Q: What does MACE-MPA-0 (machine-learned potential) give for VAlF<sub>5</sub> (Immm)?
A: The volume of the unit cell (Z = 2) is 174.5 Å³ and the volume per atom is 12.46 Å³.

Q: What does revPBE give for Ir<sub>3</sub>Pd (Pm-3m)?
A: The volume of the unit cell is 59.13 Å³ and the number of formula units Z is 1.

Q: What does HSE06+D3(BJ) give for Nb<sub>3</sub>TeSe<sub>8</sub> (C2/m)?
A: The volume of the conventional unit cell (Z = 2) is 516.5 Å³.

Task: estimate the DFT (PBE) result for ScIn<sub>2</sub>AlN<sub>4</sub> (Pmmm).
Answer: unit cell volume 93.19 Å³, number of formula units Z 1 and volume per atom 11.65 Å³